Computed values

With r2SCAN + SOC, we obtain for vanadium digermanide (VGe2) (Fddd) a bound on the energy product of 9 kJ/m³ and a spin magnetisation of 0.21 T.